Computed values

According to r2SCAN with spin–orbit coupling, valence-band holes in TaTc [Pm-3m] (remark: The undoped crystal's own electrons and holes change the coefficient by 10 μV/K or more up to 10²¹ per cm³ at 300 K, up to 10²¹ at 600 K and up to 10²¹ at 900 K, and the second set's often at heavier doping and lower temperature too. Those values hang on the overlap, and on giving electrons and holes the same relaxation time. HSE06 gives these bands no gap) has a largest ratio of power factor to scattering time at 300 K of 0.65 ×10¹⁰ W/(m K² s), a largest ratio of power factor to scattering time at 600 K of 2.4 ×10¹⁰ W/(m K² s) and a largest ratio of power factor to scattering time at 900 K of 5.3 ×10¹⁰ W/(m K² s).

At the r2SCAN with spin–orbit coupling level, electrons in BiMg2O2(PO4) [Cmcm] shows a largest ratio of power factor to scattering time at 300 K of 11 ×10¹⁰ W/(m K² s), a largest ratio of power factor to scattering time at 600 K of 21 ×10¹⁰ W/(m K² s) and a largest ratio of power factor to scattering time at 900 K of 27 ×10¹⁰ W/(m K² s).

At the r2SCAN with spin–orbit coupling level, free carriers (electrons) in Na3B3O4(OH)4 [Cc] shows a largest ratio of power factor to scattering time at 300 K of 3.1 ×10¹⁰ W/(m K² s), a largest ratio of power factor to scattering time at 600 K of 8.6 ×10¹⁰ W/(m K² s) and a largest ratio of power factor to scattering time at 900 K of 16 ×10¹⁰ W/(m K² s).

According to r2SCAN with spin–orbit coupling, free carriers (electrons) in La4N2Se2S [C2/m] (remark: The undoped crystal's own electrons and holes change the coefficient by 10 μV/K or more up to 10¹⁸ per cm³ at 900 K, and the second set's often at heavier doping and lower temperature too. Those values hang on the gap, and on giving electrons and holes the same relaxation time. r2SCAN usually makes a gap too narrow. HSE06 gives these bands a gap of 1.62 eV) has a largest ratio of power factor to scattering time at 300 K of 9.0 ×10¹⁰ W/(m K² s), a largest ratio of power factor to scattering time at 600 K of 18 ×10¹⁰ W/(m K² s) and a largest ratio of power factor to scattering time at 900 K of 24 ×10¹⁰ W/(m K² s).

According to HSE06 with spin–orbit coupling, free carriers (electrons) in CaAl2Te4 [P4/nbm] has a largest ratio of power factor to scattering time at 300 K of 3.8 ×10¹⁰ W/(m K² s), a largest ratio of power factor to scattering time at 600 K of 12 ×10¹⁰ W/(m K² s) and a largest ratio of power factor to scattering time at 900 K of 22 ×10¹⁰ W/(m K² s).

According to HSE06 with spin–orbit coupling, free carriers (electrons) in BaGa2Se2S2 [Cccm] has a largest ratio of power factor to scattering time at 300 K of 3.7 ×10¹⁰ W/(m K² s), a largest ratio of power factor to scattering time at 600 K of 12 ×10¹⁰ W/(m K² s) and a largest ratio of power factor to scattering time at 900 K of 21 ×10¹⁰ W/(m K² s).

According to HSE06 with spin–orbit coupling, holes in GeSeS [P21/c] has a largest ratio of power factor to scattering time at 300 K of 25 ×10¹⁰ W/(m K² s), a largest ratio of power factor to scattering time at 600 K of 40 ×10¹⁰ W/(m K² s) and a largest ratio of power factor to scattering time at 900 K of 45 ×10¹⁰ W/(m K² s).

At the HSE06 with spin–orbit coupling level, free carriers (electrons) in Ba4RhSbO8 [Cmmm] shows a largest ratio of power factor to scattering time at 300 K of 9.1 ×10¹⁰ W/(m K² s), a largest ratio of power factor to scattering time at 600 K of 18 ×10¹⁰ W/(m K² s) and a largest ratio of power factor to scattering time at 900 K of 27 ×10¹⁰ W/(m K² s).

At the r2SCAN with spin–orbit coupling level, valence-band holes in gamma-Bi2MoO6 shows a largest ratio of power factor to scattering time at 300 K of 5.4 ×10¹⁰ W/(m K² s), a largest ratio of power factor to scattering time at 600 K of 11 ×10¹⁰ W/(m K² s) and a largest ratio of power factor to scattering time at 900 K of 13 ×10¹⁰ W/(m K² s).

At the r2SCAN with spin–orbit coupling level, free carriers (electrons) in caesium aluminium sulfate [P-3m1] shows a largest ratio of power factor to scattering time at 300 K of 3.0 ×10¹⁰ W/(m K² s), a largest ratio of power factor to scattering time at 600 K of 8.3 ×10¹⁰ W/(m K² s) and a largest ratio of power factor to scattering time at 900 K of 15 ×10¹⁰ W/(m K² s).

According to r2SCAN with spin–orbit coupling, free carriers (electrons) in Ca3LaRhO6 [R-3c] has a largest ratio of power factor to scattering time at 300 K of 25 ×10¹⁰ W/(m K² s), a largest ratio of power factor to scattering time at 600 K of 33 ×10¹⁰ W/(m K² s) and a largest ratio of power factor to scattering time at 900 K of 34 ×10¹⁰ W/(m K² s).

According to r2SCAN with spin–orbit coupling, valence-band holes in rock-salt erbium antimonide [Fm-3m] (remark: The undoped crystal's own electrons and holes change the coefficient by 10 μV/K or more up to 10²¹ per cm³ at 300 K, up to 10²¹ at 600 K and up to 10²¹ at 900 K, and the second set's often at heavier doping and lower temperature too. Those values, of which some even have their sign reversed, hang on the overlap, and on giving electrons and holes the same relaxation time. r2SCAN can close a real gap. In the DFT code and without spin-orbit coupling, HSE06 gives these bands no gap) has a largest ratio of power factor to scattering time at 300 K of 0.037 ×10¹⁰ W/(m K² s), a largest ratio of power factor to scattering time at 600 K of 0.23 ×10¹⁰ W/(m K² s) and a largest ratio of power factor to scattering time at 900 K of 0.66 ×10¹⁰ W/(m K² s).